Computed values

| Crystal | Space group | Method | Result |
|---|---|---|---|
| C10H6Cl4GaNSe2 | P-1 | r²SCAN+rVV10 | heat of formation -0.23 eV per atom |
| Mg2PdGa8 | P4/mmm | DFT-r2SCAN | mean net atomic charge of Mg from Bader analysis 1.59 e; mean net atomic charge of Pd from Bader analysis -0.89 e; mean net atomic charge of Ga from Bader analysis -0.29 e |